We ran vdW-DF-cx on Pb2SnCl6 (space group P-62m, hexagonal) and found that its unit cell volume is 219.3 Å³, its number of formula units Z is 1 and its volume per atom is 24.37 Å³.
We ran r²SCANh on GaAl3P2As2 (space group R3m, rhombohedral) and found that its cell volume (hexagonal axes) is 516.8 Å³, its number of formula units Z is 3 and its volume per atom is 21.53 Å³.
When YNi2SiP (space group I4mm) is calculated with r²SCAN+rVV10, the unit-cell volume (10 atoms) is 141.8 Å³ and the volume per atom is 14.18 Å³.
When Cs2AgBiBr6 (space group Fm-3m) is calculated with PBEsol, the volume of the unit cell is 1400 Å³, the number of formula units Z is 4 and the volume per atom is 35.01 Å³.
We ran r2SCAN on Al2InNP2 (space group Pm, monoclinic) and found that its cell volume is 219.0 Å³ and its number of formula units Z is 2.
We ran LDA on TaMoN2 (space group P4/mmm, tetragonal) and found that its conventional cell volume is 39.80 Å³ and its number of formula units Z is 1.
We ran r²SCAN+rVV10 on NaReOCl4 (space group P1, triclinic) and found that its unit cell volume (7 atoms) is 158.0 Å³.
We ran SevenNet-0 (machine-learned potential) on half-Heusler YNiBi (space group F-43m, cubic) and found that its unit cell volume (12 atoms) is 274.4 Å³.
We ran HSE06 on TiMoCu (space group P4/nmm, tetragonal) and found that its unit cell volume (6 atoms) is 86.92 Å³.
We ran r2SCAN on NbMnH3 (space group Cmcm, orthorhombic) and found that its unit-cell volume (Z = 4) is 151.4 Å³ and its volume per atom is 7.570 Å³.
When In4Al3N2As5 (space group R3m, rhombohedral) is calculated with PET-MAD-S 1.6 (machine-learned potential), the conventional cell volume (hexagonal axes) is 926.6 Å³ and the number of atoms in the cell is 42.
When rock-salt rubidium iodide is calculated with LDA, the unit cell volume is 360.5 Å³ and the number of formula units Z is 4.
We ran EAM (force field) on Al2Pt3Cu2 (space group R3m, rhombohedral) (remark: doubtful: it relaxed to a cell whose proportions differ from the given one's by over 8%) and found that its unit cell volume (hexagonal axes, 21 atoms) is 301.4 Å³.
When Rb2GeTe2S (space group C2/m, monoclinic) is calculated with r²SCAN+rVV10, the volume of the unit cell is 895.7 Å³ and the number of formula units Z is 4.
We ran PBEsol on PtCaO2 (space group R-3m, rhombohedral) and found that its unit-cell volume (hexagonal axes, 12 atoms) is 175.6 Å³.
We ran r²SCAN+D3(BJ) on AuSBr (space group P-1) and found that its unit-cell volume is 150.9 Å³ and its number of formula units Z is 2.
When CuHg2GaSeS3 (space group P1) is calculated with PBEsol, the unit cell volume (8 atoms) is 178.4 Å³.
We ran LDA on FeSi (space group Pm-3m) and found that its unit cell volume (Z = 1) is 19.83 Å³ and its volume per atom is 9.913 Å³.
When BaMnP2Se8 (space group P-3, trigonal) is calculated with r²SCAN+rVV10, the unit cell volume is 294.1 Å³, the number of atoms in the cell is 12 and the volume per atom is 24.51 Å³.
We ran PET-MAD-S 1.6 (machine-learned potential) on TaNbNi2Si2 (space group Pmn21, orthorhombic) and found that its unit-cell volume is 159.4 Å³, its number of formula units Z is 2 and its volume per atom is 13.28 Å³.
We ran PBEsol on Ga4B2As5Sb (space group P3m1, trigonal) and found that its volume of the unit cell is 242.9 Å³ and its number of atoms in the cell is 12.
When cadmium(II) selenide (space group P3221, trigonal) is calculated with LDA, the unit-cell volume (6 atoms) is 136.3 Å³.
We ran r2SCAN on LiTiPtIn (space group F-43m, cubic) and found that its unit cell volume (16 atoms) is 253.3 Å³.
When Sc2Au3In2 (space group R-3m) is calculated with PBEsol, the conventional cell volume (hexagonal axes, Z = 3) is 435.0 Å³ and the volume per atom is 20.71 Å³.
When V4AlN3 (space group P63/mmc, hexagonal) is calculated with PET-OMat-S (machine-learned potential), the unit cell volume is 164.8 Å³ and the number of atoms in the cell is 16.
We ran PBEsol on CdZnGa4O8 (space group F-43m) and found that its cell volume V is 614.8 Å³ and its number of formula units Z is 4.
When Pb5Se4Te (space group P-3m1, trigonal) is calculated with PBEsol, the cell volume V is 726.5 Å³ and the number of formula units Z is 2.
We ran r²SCAN+rVV10 on zinc monoarsenide (space group Pbca, orthorhombic) and found that its conventional cell volume is 306.4 Å³, its number of atoms in the cell is 16 and its volume per atom is 19.15 Å³.
We ran PBEsol on Al3BN2P2 (space group P-4m2, tetragonal) and found that its unit cell volume (8 atoms) is 102.7 Å³ and its volume per atom is 12.84 Å³.
We ran r2SCAN on Cu2HgSnTe4 (space group I-42m) and found that its volume of the conventional unit cell is 484.4 Å³ and its number of atoms in the cell is 16.
We ran PBEsol on HfTiCu (space group P4/mmm, tetragonal) and found that its conventional cell volume is 98.77 Å³, its number of formula units Z is 2 and its volume per atom is 16.46 Å³.
We ran r2SCAN on Pb2Ge3 (space group Imma) and found that its volume of the unit cell is 600.1 Å³ and its number of formula units Z is 4.